Computed values

* +0.5%-strained GaP with Be doping of 1×10¹⁵ cm⁻³: effective-mass theory with HSE06 parameters root mean square (RMS) radius 2.46 nm